When OsAgOCl4 [P-1] is calculated with r2SCAN+rVV10, the 4d orbital population per Ag atom (occupied states) is 9.8, the mean energy of the filled silver 4d states measured from the Fermi level is -2.57 eV, the 5d orbital population per Os atom (occupied states) is 5.8, the mean energy of the filled osmium 5d states measured from the Fermi level is -3.88 eV, the 2p orbital population per O atom (occupied states) is 4.7 and the mean energy of the filled oxygen 2p states measured from the Fermi level is -5.83 eV.
We ran r2SCAN+rVV10 on MnCsAs [P4/nmm] and found that its E_hull is 0.0 meV/atom, its cohesive energy is 3.11 eV per atom and its D_calc is 5.16 g/cm^3.